First-principles data

Task: estimate the PBEsol result for Cs2PdO2 (Cmc21, No. 36).
Answer: cell volume V (20 atoms) 400.4 Å³ and volume per atom 20.02 Å³

Task: estimate the SG4 result for Hf3ZrCN3 (Pm-3m, No. 221).
Answer: unit cell volume 93.16 Å³ and number of atoms in the cell 8